Computed values

Within r2SCAN+SOC, HfMoCr in Imma is found to have an orbital moments (spins along c, Cr) of -0.050 μB and an orbital moments (spins along b, Cr) of -0.040 μB.
cubic Au(110) grown on cubic Rb2TeCl6(110) was studied in r2SCAN+rVV10 (remark: this method failed a lab check: work of separation), where its work of separation equals 0.292 J/m².
Within DFT (r2SCAN), La2PtAu3Sn4 intermetallic in P-4m2 is found to have a unscreened plasma energy of free electrons of 4.52 eV, a least unscreened plasma energy over polarisations of 3.40 eV, a lowest plasmon of 11.85 eV, a plasmonic quality −ε1/ε2 at 633 nm of 0.14, a sunlight absorbed by an opaque piece of 41 % and a daylight through a 10 nm film of 26 %.
the barium indium oxide BaIn2O4 in Fd-3m was studied in DFT (r2SCAN), where its energy above hull equals 65 meV/atom, its cohesive energy equals 4.71 eV/atom and its density equals 6.36 g/cm³.
the strontium zinc arsenide SrZnAs2 in Pnma was studied in DFT (r2SCAN), where its volume equals 23.1 Å³ per atom.
Within DFT (r2SCAN), the iron aluminum germanide Fe5Al3Ge2 in Cmcm is found to have a density of 6.15 g/cm³, an energy above competing phases of 74 meV/atom, a cohesive energy of 4.30 eV/atom and a states at Fermi level of 0.42 per eV per atom.
TlPr(SeO3)2 in C2/c was studied in r2SCAN shifted to the HSE06 gap (remark: 4f levels left out), where its onset of direct absorption at 1 per μm equals 4.88 eV, its calculated onset above band gap equals 0.04 eV, its onset of direct absorption at 10 per μm equals 5.28 eV, its direct absorption at 589 nm equals 0.00 per μm and its efficiency of an ideal solar cell 0.5 μm thick by direct absorption equals 0.0 %.
Within DFT (r2SCAN), the strontium nickel arsenide Sr3Ni4As4 in Immm is found to have an elastic constant (C11) of 175 GPa, an elastic constant (C12) of 37.2 GPa, an elastic constant (C13) of 66.1 GPa, an elastic constant (C22) of 123 GPa, an elastic constant (C23) of 53.4 GPa and an elastic constant (C33) of 116 GPa.
the strontium iridium phosphide SrIr2P2 in P3221 (at a temperature of 300 K) was studied in DFT (r2SCAN), where its cubic forces at classical thermal displacements percent of harmonic equals 16, its four phonon percent of heat carrying phonons scattering equals 3 and its tunnelling percent of conductivity equals 2.
Within DFT (r2SCAN), K2CeHgF8 in P4/n is found to have a volume of 16.2 Å³ per atom.
Ca3Se2S in P-3m1 was studied in r2SCAN+rVV10, where its nearest neighbours (Ca–S) equals 2.87 Å and its nearest neighbours (Ca–Se) equals 2.94 Å.
MnNi2Rh in I-4m2 was studied in DFT (r2SCAN), where its net moment equals 0.00 μB per atom.
AlTi4N2S in P-6m2 was studied in DFT (r2SCAN), where its permittivity at 633 nm (ε1) equals 1.3 and its permittivity at 633 nm (ε2) equals 20.
Within hybrid DFT (HSE06), the (001) surface of SnF4 in I4/mmm (ending in half a plane of F over SnF2, from the bulk band edges) is found to have a surface ionization energy of 12.58 eV.
Zn2InAl2 in I4/mmm was studied in DFT (r2SCAN), where its bulk modulus equals 68 GPa.
Within DFT (r2SCAN), Nb2CS MAX phase in P63/mmc is found to have a shear modulus of 98.1 GPa, a Young's modulus of 252 GPa, a Poisson ratio of 0.29, a density of 6.91 g/cm³, a hydrostatic bulk modulus of 195 GPa and a universal anisotropy index of 0.23.
Within DFT (r2SCAN), Sc3AsTe2 in C2/c (remark: metallic, and in good metals electrons carry most of the heat) is found to have a bulk over shear modulus of 1.68, a longitudinal sound speed of 4.88 km/s, a transverse sound speed of 2.81 km/s, a mean sound speed of 3.12 km/s, a Debye temperature of 323 K and a minimum lattice thermal conductivity of 0.71 W/(m K).
Within r2SCAN+SOC, TiFe2Pt8 intermetallic in C2/m is found to have an orbital moments (spins along b, Ti) of -0.009 μB.
LiNi2P3O10 in P21/m (at a temperature of 600 K) was studied in r2SCAN+U, where its frequency below which heat is carried in 100 nm grains (50%) equals 76 cm-1 and its frequency below which heat is carried in 100 nm grains (90%) equals 252 cm-1.
Within r2SCAN+U+SOC, n-type conduction in calcium nickel oxide Ca4NiO6 in R-3c is found to have a Seebeck coefficient at 900 K (doping 1e+18 per cm³) of -833 μV/K, a Seebeck coefficient at 900 K (doping 1e+19 per cm³) of -634 μV/K, a Seebeck coefficient at 900 K (doping 1e+20 per cm³) of -436 μV/K and a Seebeck coefficient at 900 K (doping 1e+21 per cm³) of -240 μV/K.
The 237Np Mössbauer resonance in potassium calcium neptunium bromide KCaNpBr6 in P-31c was studied in DFT (r2SCAN), where its isomer shift against NpAl2 (Np) equals 29 mm/s.
Within DFT (r2SCAN), PdPtAl2 intermetallic in Fm-3m is found to have a nearest neighbours (Pd–Al) of 2.65 Å and a nearest neighbours (Pt–Al) of 2.65 Å.
Na2PaSb2Se6 in C2/m was studied in r2SCAN+rVV10, where its quadrupole coupling size (Sb) equals 47.7 MHz and its highest NQR line (Sb) equals 13.3 MHz.
In3Al2N4Sb in R3m was studied in DFT (r2SCAN), where its density equals 5.798 g/cm³, its mean distance to the nearest neighbour equals 2.090 Å, its lattice constant a equals 3.283 Å, its lattice constant c equals 53.05 Å and its mean distance from the N site to its 4 nearest neighbours equals 2.051 Å.
Within r2SCAN with HSE06 band edges, Li incorporated on the Sr sublattice in delta′-strontium metasilicate (4e site (0.22, 0.1, 0.13)) (remark: further charges may be stable) is found to have a zero phonon line (electron capture at charge 0) of 4.91 eV, a relaxation energy (electron capture at charge 0) of 1.64 eV, a mean phonon energy (electron capture at charge 0) of 66 meV, a lower bound on the Huang Rhys factor (electron capture at charge 0) of 24.8, a classical barrier to nonradiative capture (electron capture at charge 0) of 1.64 eV and an emission peak if radiative (electron capture at charge 0) of 3.28 eV.
PdNi intermetallic in C2/m was studied in WC, where its net moment equals 0.54 μB per atom.
Within r2SCAN+rVV10, the beryllium zirconium telluride BeZrTe in Cmmm is found to have a plasma frequency of 3.04 eV, a rms Fermi velocity of 5.48 ×10⁵ m/s, a resistivity times mean free path of 30.5 ×10⁻¹⁶ Ω m², a lowest plasma frequency of 1.09 eV, a highest plasma frequency of 3.87 eV and a resistivity times mean free path along best axis of 19.8 ×10⁻¹⁶ Ω m².
Within DFT (r2SCAN), MnAuZn in P-62m is found to have an elastic constant (C11) of 184 GPa, an elastic constant (C12) of 102 GPa, an elastic constant (C13) of 84.3 GPa, an elastic constant (C33) of 120 GPa and an elastic constant (C44) of 40.8 GPa.
the cobalt vanadium fluoride CoV2F9 in C2 was studied in r2SCAN+U, where its mean Bader basin volume (Co) equals 8.9 Å³, its mean Bader basin volume (V) equals 7.1 Å³ and its mean Bader basin volume (F) equals 15.0 Å³.
Within DFT (r2SCAN), Nb2O3F3 in C2/c is found to have a bulk modulus of 146 GPa.
Ti incorporated on the Hf sublattice paired with Al incorporated on the Zr sublattice in ordered Hf0.5Zr0.5O2 in Pc (compositionally ordered alloy) was studied in hybrid DFT (HSE06), where its binding energy (positive if they attract) (Al_Zr(0) + Ti_Hf(0) → Al_Zr–Ti_Hf(0)) equals 0.18 eV, its binding energy (positive if they attract) (Al_Zr(-1) + Ti_Hf(0) → Al_Zr–Ti_Hf(-1)) equals 0.24 eV, its binding energy (positive if they attract) (Al_Zr(-1) + Ti_Hf(-1) → Al_Zr–Ti_Hf(-2)) equals -0.02 eV and its binding energy (positive if they attract) (Al_Zr(-1) + Ti_Hf(-2) → Al_Zr–Ti_Hf(-3)) equals -0.13 eV.
Si incorporated on the N sublattice in β-germanium(IV) nitride (6h position, fractional coordinates 0.33, 0.3, 0.25, at the chemical potentials of the compound's decomposition products) was studied in r2SCAN with HSE06 band edges, where its formation energy with Fermi level at valence band top (charge +2) equals 2.65 eV, its formation energy with Fermi level at valence band top (charge +1) equals 3.90 eV, its formation energy with Fermi level at valence band top (charge 0) equals 6.79 eV and its formation energy with Fermi level at valence band top (charge -1) equals 10.03 eV.